DFT results

Within HSE12s+SOC, In2BBi3 (Cm) is found to have a unit cell volume of 320.5 Å³, a number of formula units Z of 2 and a volume per atom of 26.71 Å³.

Within M06-SX, K2FeGeTe4 (I-42m) is found to have a unit cell volume (16 atoms) of 524.2 Å³.

Within DFT-r2SCAN, Y2Ir12P7 (P-3) is found to have a unit cell volume of 310.6 Å³ and a number of atoms in the cell of 21.

TlAg2SbCl6 (R-3) was studied in r2SCAN+rVV10, where its unit cell volume (hexagonal axes, Z = 3) equals 836.7 Å³.